Computed values

crystal, symmetry, method, cell volume V (12 atoms) [Å³]
orthorhombic HfZr2VN2, Amm2, SevenNet-l3i5 (machine-learned potential), 174.7